DFT results

When hexagonal Ti(0001) with a hexagonal Cd(0001) overlayer is calculated with r²SCAN+rVV10, the work of separation is 2.68 J/m², the shortest distance across is 3.00 Å and the contact potential is -0.77 eV.